First-principles data

Formula & Symmetry & Method & Result \\
\hline
Ge5STe4 & Cm & PET-OMat-S (machine-learned potential) & volume of the unit cell (20 atoms) 541.3 Å³; volume per atom 27.07 Å³ \\
AgBiGe2S6 & C2/c, no. 15 & r²SCAN & volume of the unit cell 947.2 Å³; number of formula units Z 4 \\
CrCo2PdN & P4/mmm, no. 123 & r²SCAN & volume of the unit cell 56.67 Å³; number of formula units Z 1; volume per atom 11.33 Å³ \\
TaNiSi & P-62m, no. 189 & PBEsol & volume of the unit cell 119.0 Å³; number of atoms in the cell 9 \\
TlCuOsBr6 & P312, no. 149 & r²SCAN+rVV10 & volume of the unit cell 267.5 Å³; number of formula units Z 1 \\
LiRuIn2 & Fm-3m, no. 225 & PBEsol & volume of the unit cell (16 atoms) 265.5 Å³ \\
BaWF8 & P4/nmm, no. 129 & r²SCAN & volume of the unit cell (Z = 2) 260.0 Å³; volume per atom 13.00 Å³ \\
Pd2Pt8In & C2/m, no. 12 & r²SCAN & volume of the unit cell (Z = 2) 341.9 Å³; volume per atom 15.54 Å³ \\
Ba4Hf3O10 & I4/mmm, no. 139 & r²SCAN+rVV10 & volume of the unit cell 520.5 Å³; number of formula units Z 2 \\
WC-type ZrTe & - & WC & volume of the unit cell 46.64 Å³; number of atoms in the cell 2 \\
BaNi4O7 & P6_3/m, no. 176 & r²SCAN+rVV10 & volume of the unit cell (Z = 2) 287.0 Å³; volume per atom 11.96 Å³ \\
NiInF6 & C2, no. 5 & r²SCAN+U & volume of the unit cell (16 atoms) 192.2 Å³ \\